First-principles data

Q: What does HSE06 hybrid DFT give for Sn₂ZnMgO₆ [R3, rhombohedral]?
A: The cell volume (hexagonal axes) is 334.5 Å³ and the number of atoms in the cell is 30.

Q: What does r2SCAN meta-GGA give for MgY2Cu2 [P4/mbm]?
A: The unit cell volume is 215.6 Å³, the number of formula units Z is 2 and the volume per atom is 21.56 Å³.

Q: What does DFT (PBEsol) give for KHCl₂ [I4/mcm, tetragonal]?
A: The unit cell volume (16 atoms) is 366.6 Å³.

Task: estimate the r2SCAN+rVV10 result for PaRbSe₃ [Pnma, orthorhombic].
Answer: unit-cell volume 638.0 Å³ and number of formula units Z 4

Task: estimate the PET-OMAD-S (machine-learned potential) result for NaCdAs [F-43m].
Answer: volume of the unit cell (12 atoms) 277.6 Å³

Q: What does PET-OMat-S (machine-learned potential) give for InLaS₃ [P3m1, trigonal]?
A: The unit-cell volume (5 atoms) is 142.0 Å³ and the volume per atom is 28.39 Å³.

Task: estimate the DFT (PBE) result for Ta9Os9Rh2 [I4/m].
Answer: unit-cell volume 643.2 Å³ and number of formula units Z 2

Q: What does DFT (PBEsol) give for In₄PBiSb₂ [R3m, rhombohedral]?
A: The unit cell volume (hexagonal axes) is 791.5 Å³ and the number of atoms in the cell is 24.

Task: estimate the mBEEF result for Ga₅NiSc [P4/mmm, tetragonal].
Answer: unit cell volume 112.2 Å³, number of atoms in the cell 7 and volume per atom 16.02 Å³

Q: What does GFN1-xTB (tight binding) give for SiSn [Pm3̄m, cubic]?
A: The unit cell volume is 34.40 Å³ and the number of formula units Z is 1.

Task: estimate the r2SCAN meta-GGA result for Eu2SiS4 [P21].
Answer: volume of the conventional unit cell (Z = 2) 333.5 Å³

Q: What does r2SCAN+rVV10 give for CdHoRbBr₆ [P3̄1c, trigonal]?
A: The unit cell volume is 649.1 Å³ and the number of atoms in the cell is 18.

Task: estimate the DFT (PBEsol) result for Sc2ReO5 [P4/n].
Answer: cell volume V (32 atoms) 347.8 Å³

Q: What does DFT (PBEsol) give for CrSi (chromium monosilicide) [P4/nmm, tetragonal]?
A: The cell volume V (Z = 2) is 46.04 Å³ and the volume per atom is 11.51 Å³.

Task: estimate the r2SCAN meta-GGA result for Sc₃LuO₆ [P1, triclinic].
Answer: unit cell volume 495.2 Å³ and number of atoms in the cell 40

Q: What does PET-OMat-S (machine-learned potential) give for SnPt₃Sr₂ [R3̄m, rhombohedral]?
A: The unit-cell volume (hexagonal axes, 18 atoms) is 394.3 Å³.

Q: What does rigid-ion Morse (force field) give for tetragonal SZO [I4/mcm, tetragonal]?
A: The cell volume is 282.4 Å³ and the number of atoms in the cell is 20.

Q: What does r2SCAN meta-GGA give for TlBa7(BO3)6 [R-3]?
A: The conventional cell volume (hexagonal axes, 96 atoms) is 1457 Å³.

Q: What does DFT (PBEsol) give for InCd₂CuS₄ [I4̄2m, tetragonal]?
A: The conventional cell volume is 361.5 Å³ and the number of formula units Z is 2.

Q: What does r2SCAN meta-GGA give for MgCd2Hg3S6 [Cm]?
A: The volume of the unit cell (Z = 2) is 605.2 Å³.

Q: What does EAM (force field) give for hcp Mg [P63/mmc]?
A: The volume of the conventional unit cell (2 atoms) is 45.56 Å³.

Q: What does PBE+U give for ReGdO₄Cl [P1̄, triclinic]?
A: The unit-cell volume (14 atoms) is 257.2 Å³.

Task: estimate the DFT (PBEsol) result for cubic perovskite NbSrO₃.
Answer: volume of the conventional unit cell 64.60 Å³ and number of formula units Z 1

Q: What does DFT (PBEsol) give for Sr9In5 [P4/mmm]?
A: The unit cell volume is 528.6 Å³ and the number of formula units Z is 1.

Task: estimate the r2SCAN meta-GGA result for ordered Sn₀.₅Ge₀.₅S [R3m, rhombohedral].
Answer: conventional cell volume (hexagonal axes, 12 atoms) 330.1 Å³

Q: What does r2SCAN meta-GGA give for Bi3Mo4O16 [Cc]?
A: The unit cell volume is 1248 Å³ and the number of formula units Z is 4.

Task: estimate the r2SCAN+rVV10 result for Rb(H2SeO3)(HSeO3) [P212121].
Answer: volume of the unit cell (48 atoms) 634.1 Å³

Task: estimate the r2SCAN meta-GGA result for Rh3ZnGa2 [P4/mmm].
Answer: volume of the unit cell (6 atoms) 80.58 Å³

Task: estimate the r2SCAN+U result for Mo₂Zr₂I₅Cl₉ [P1, triclinic].
Answer: cell volume 695.3 Å³, number of formula units Z 1 and volume per atom 38.63 Å³

Task: estimate the DFT-LDA result for NbWC₂ [Pmm2, orthorhombic].
Answer: conventional cell volume 42.98 Å³ and number of formula units Z 1

Q: What does MACE-MPA-0 (machine-learned potential) give for SnCuPd₂ [I4/mmm, tetragonal]?
A: The volume of the conventional unit cell (Z = 2) is 125.3 Å³.

Task: estimate the HSE06+D3 result for C11H15BF2 [P-1].
Answer: volume of the unit cell 496.5 Å³ and number of atoms in the cell 58